Simulation summary

Q: What does r2SCAN+SOC give for n-type carriers in hexagonal LiBrO4·3H2O in #186?
A: The Seebeck coefficient at 900 K (doping 1e+18 per cm³) is -627 μV/K, the Seebeck coefficient at 900 K (doping 1e+19 per cm³) is -429 μV/K, the Seebeck coefficient at 900 K (doping 1e+20 per cm³) is -237 μV/K and the Seebeck coefficient at 900 K (doping 1e+21 per cm³) is -73 μV/K.

Task: estimate the HSE06+SOC result for hole transport in monoclinic AgAsSe3F6 in #12.
Answer: Seebeck coefficient at 900 K (doping 1e+18 per cm³) 771 μV/K, Seebeck coefficient at 900 K (doping 1e+19 per cm³) 572 μV/K, Seebeck coefficient at 900 K (doping 1e+20 per cm³) 374 μV/K and Seebeck coefficient at 900 K (doping 1e+21 per cm³) 181 μV/K

Q: What does r2SCAN+SOC give for n-type carriers in monoclinic PdNb2S6 in #12 (remark: The undoped crystal's own electrons and holes change the coefficient by 10 μV/K or more up to 10²¹ per cm³ at 300 K, up to 10²¹ at 600 K and up to 10²¹ at 900 K, and the second set's often at heavier doping and lower temperature too. Those values hang on the overlap, and on giving electrons and holes the same relaxation time. r2SCAN can close a real gap. HSE06 gives these bands a gap of 0.01 eV)?
A: The Seebeck coefficient at 900 K (doping 1e+18 per cm³) is -20 μV/K, the Seebeck coefficient at 900 K (doping 1e+19 per cm³) is -21 μV/K, the Seebeck coefficient at 900 K (doping 1e+20 per cm³) is -22 μV/K and the Seebeck coefficient at 900 K (doping 1e+21 per cm³) is -27 μV/K.

Q: What does r2SCAN+SOC give for hole transport in cubic thulium monobismuthide (TmBi) in #225 (remark: The undoped crystal's own electrons and holes change the coefficient by 10 μV/K or more up to 10²¹ per cm³ at 300 K, up to 10²¹ at 600 K and up to 10²¹ at 900 K, and the second set's often at heavier doping and lower temperature too. Those values, of which some even have their sign reversed, hang on the overlap, and on giving electrons and holes the same relaxation time. r2SCAN can close a real gap. In the DFT code and without spin-orbit coupling, HSE06 gives these bands no gap)?
A: The Seebeck coefficient at 900 K (doping 1e+18 per cm³) is -18 μV/K, the Seebeck coefficient at 900 K (doping 1e+19 per cm³) is -18 μV/K, the Seebeck coefficient at 900 K (doping 1e+20 per cm³) is -17 μV/K and the Seebeck coefficient at 900 K (doping 1e+21 per cm³) is -1 μV/K.

Q: What does HSE06+SOC give for hole transport in orthorhombic Sc4O4Se3 in #38?
A: The Seebeck coefficient at 900 K (doping 1e+18 per cm³) is 668 μV/K, the Seebeck coefficient at 900 K (doping 1e+19 per cm³) is 471 μV/K, the Seebeck coefficient at 900 K (doping 1e+20 per cm³) is 275 μV/K and the Seebeck coefficient at 900 K (doping 1e+21 per cm³) is 103 μV/K.

Q: What does r2SCAN+SOC give for electrons in Ba2TiSi2O8 in P4bm?
A: The Seebeck coefficient at 900 K (doping 1e+18 per cm³) is -761 μV/K, the Seebeck coefficient at 900 K (doping 1e+19 per cm³) is -562 μV/K, the Seebeck coefficient at 900 K (doping 1e+20 per cm³) is -363 μV/K and the Seebeck coefficient at 900 K (doping 1e+21 per cm³) is -159 μV/K.

Task: estimate the r2SCAN+SOC result for holes in Sr5Ca3Si4 in Pm (remark: The undoped crystal's own electrons and holes change the coefficient by 10 μV/K or more up to 10¹⁸ per cm³ at 600 K and up to 10¹⁹ at 900 K, and the second set's often at heavier doping and lower temperature too. Those values, of which some even have their sign reversed, hang on the gap, and on giving electrons and holes the same relaxation time. r2SCAN usually makes a gap too narrow. HSE06 gives these bands a gap of 0.84 eV).
Answer: Seebeck coefficient at 900 K (doping 1e+18 per cm³) -211 μV/K, Seebeck coefficient at 900 K (doping 1e+19 per cm³) 325 μV/K, Seebeck coefficient at 900 K (doping 1e+20 per cm³) 329 μV/K and Seebeck coefficient at 900 K (doping 1e+21 per cm³) 146 μV/K

Task: estimate the r2SCAN+SOC result for hole transport in triclinic Ba2ZnScB3O9 in #2 (remark: The holes are so heavy that they may hop rather than move in bands, which the calculation assumes).
Answer: Seebeck coefficient at 900 K (doping 1e+18 per cm³) 820 μV/K, Seebeck coefficient at 900 K (doping 1e+19 per cm³) 621 μV/K, Seebeck coefficient at 900 K (doping 1e+20 per cm³) 423 μV/K and Seebeck coefficient at 900 K (doping 1e+21 per cm³) 223 μV/K